DFT results

When orthorhombic CsPuTeO₆ [Imma, #74] is calculated with r2SCAN meta-GGA, the Cs-projected mean phonon frequency is 42 cm-1, the Pu-projected mean phonon frequency is 153 cm-1, the Te-projected mean phonon frequency is 250 cm-1 and the O-projected mean phonon frequency is 396 cm-1.
We ran r2SCAN meta-GGA on epsilon-nickel nitride and found that its Ni-projected mean phonon frequency is 197 cm-1 and its N-projected mean phonon frequency is 543 cm-1.
When triclinic BaLaBiNiO₆ [P1, #1] is calculated with r2SCAN+U, the Ba-projected mean phonon frequency is 115 cm-1, the La-projected mean phonon frequency is 118 cm-1, the Bi-projected mean phonon frequency is 163 cm-1, the Ni-projected mean phonon frequency is 205 cm-1 and the O-projected mean phonon frequency is 360 cm-1.
When clinohedrite (CaZnSiO₄·H₂O) is calculated with r2SCAN meta-GGA, the Ca-projected mean phonon frequency is 225 cm-1, the Zn-projected mean phonon frequency is 189 cm-1, the H-projected mean phonon frequency is 1683 cm-1, the Si-projected mean phonon frequency is 585 cm-1 and the O-projected mean phonon frequency is 466 cm-1.
When cubic lanthanum scandium fluoride (LaScF₆) [Fm3̄m, #225] is calculated with r2SCAN meta-GGA, the La-projected mean phonon frequency is 142 cm-1, the Sc-projected mean phonon frequency is 320 cm-1 and the F-projected mean phonon frequency is 229 cm-1.
We ran r2SCAN meta-GGA on cubic indium germanate and found that its In-projected mean phonon frequency is 145 cm-1, its Ge-projected mean phonon frequency is 290 cm-1 and its O-projected mean phonon frequency is 481 cm-1.
We ran r2SCAN+rVV10 on cubic ordered Mg₀.₂₅Cd₀.₇₅Te [P4̄3m, #215] and found that its Mg-projected mean phonon frequency is 229 cm-1, its Cd-projected mean phonon frequency is 95 cm-1 and its Te-projected mean phonon frequency is 104 cm-1.
We ran r2SCAN meta-GGA on orthorhombic NaH₂PO₄·2H₂O [P2₁2₁2₁, #19] and found that its Na-projected mean phonon frequency is 184 cm-1, its H-projected mean phonon frequency is 1658 cm-1, its P-projected mean phonon frequency is 627 cm-1 and its O-projected mean phonon frequency is 451 cm-1.
We ran r2SCAN meta-GGA on monoclinic BaCu(TeO₃)₂ [C2/c, #15] and found that its Ba-projected mean phonon frequency is 87 cm-1, its Cu-projected mean phonon frequency is 212 cm-1, its Te-projected mean phonon frequency is 176 cm-1 and its O-projected mean phonon frequency is 405 cm-1.
We ran r2SCAN meta-GGA on orthorhombic strontium gallium tantalum oxide (Sr₄GaTaO₈) [Cmmm, #65] and found that its Sr-projected mean phonon frequency is 137 cm-1, its Ga-projected mean phonon frequency is 240 cm-1, its Ta-projected mean phonon frequency is 192 cm-1 and its O-projected mean phonon frequency is 390 cm-1.
We ran r2SCAN+rVV10 on tetragonal barium thorium sulfide (Ba₂ThS₆) [P4₂/nmc, #137] and found that its Ba-projected mean phonon frequency is 81 cm-1, its Th-projected mean phonon frequency is 111 cm-1 and its S-projected mean phonon frequency is 213 cm-1.
When orthorhombic Sr-Pd compound SrPd [Cmcm, #63] is calculated with r2SCAN meta-GGA, the DOS-weighted average phonon frequency ω_av is 95 cm-1, the equivalent Debye temperature for the first phonon frequency moment is 181 K, the largest phonon band gap is 0 cm-1, the zero-point energy (ZPE) is 17.6 meV/atom and the specific heat at constant volume at 298 K is 0.252 J/(g K).
We ran r2SCAN+rVV10 on cubic silver bismuth selenide (AgBi₅Se₈) [F4̄3m, #216] and found that its Ag-projected mean phonon frequency is 67 cm-1, its Bi-projected mean phonon frequency is 73 cm-1 and its Se-projected mean phonon frequency is 116 cm-1.
We ran r2SCAN meta-GGA on tetragonal La-Fe-Al compound LaFe₄Al₈ [I4/mmm, #139] and found that its La-projected mean phonon frequency is 126 cm-1, its Fe-projected mean phonon frequency is 205 cm-1 and its Al-projected mean phonon frequency is 264 cm-1.
We ran r2SCAN meta-GGA on orthorhombic calcium bismuth niobium oxide (Ca₂BiNbO₆) [Cmc2₁, #36] and found that its Ca-projected mean phonon frequency is 209 cm-1, its Bi-projected mean phonon frequency is 111 cm-1, its Nb-projected mean phonon frequency is 272 cm-1 and its O-projected mean phonon frequency is 393 cm-1.
We ran r2SCAN meta-GGA on cubic Er-Au-Pb compound ErAuPb [F4̄3m, #216] and found that its DOS-weighted average phonon frequency ω_av is 95 cm-1, its equivalent Debye temperature for the first phonon frequency moment is 183 K, its largest phonon band gap is 0 cm-1, its zero-point energy (ZPE) is 17.7 meV/atom and its specific heat at constant volume at 298 K is 0.128 J/(g K).
When orthorhombic rhenium dioxide is calculated with r2SCAN meta-GGA, the Re-projected mean phonon frequency is 216 cm-1 and the O-projected mean phonon frequency is 532 cm-1.
We ran r2SCAN meta-GGA on monoclinic Hf₂TiNi₂Rh₂As₄ [Pm, #6] and found that its Hf-projected mean phonon frequency is 113 cm-1, its Ti-projected mean phonon frequency is 218 cm-1, its Ni-projected mean phonon frequency is 182 cm-1, its Rh-projected mean phonon frequency is 141 cm-1 and its As-projected mean phonon frequency is 191 cm-1.
We ran r2SCAN meta-GGA on orthorhombic V₃CP [Cmcm, #63] and found that its V-projected mean phonon frequency is 249 cm-1, its C-projected mean phonon frequency is 613 cm-1 and its P-projected mean phonon frequency is 347 cm-1.
We ran r2SCAN meta-GGA on orthorhombic strontium thorium hydride (Sr₂ThH₈) [Immm, #71] and found that its Sr-projected mean phonon frequency is 123 cm-1, its Th-projected mean phonon frequency is 108 cm-1 and its H-projected mean phonon frequency is 880 cm-1.
We ran r2SCAN meta-GGA on orthorhombic Cu(PF₆)F [Imma, #74] and found that its Cu-projected mean phonon frequency is 198 cm-1, its P-projected mean phonon frequency is 613 cm-1 and its F-projected mean phonon frequency is 378 cm-1.
We ran r2SCAN+rVV10 on triclinic gold tantalum fluoride (AuTa₂F₁₂) [P1̄, #2] and found that its Au-projected mean phonon frequency is 107 cm-1, its Ta-projected mean phonon frequency is 173 cm-1 and its F-projected mean phonon frequency is 317 cm-1.
When Y2CuInS4 [Cmcm] is calculated with r2SCAN meta-GGA, the Y-projected mean phonon frequency is 144 cm-1, the Cu-projected mean phonon frequency is 118 cm-1, the In-projected mean phonon frequency is 50 cm-1 and the S-projected mean phonon frequency is 224 cm-1.
When orthorhombic ZnGaON [Pmc2₁, #26] is calculated with r2SCAN meta-GGA, the Zn-projected mean phonon frequency is 182 cm-1, the Ga-projected mean phonon frequency is 240 cm-1, the O-projected mean phonon frequency is 447 cm-1 and the N-projected mean phonon frequency is 591 cm-1.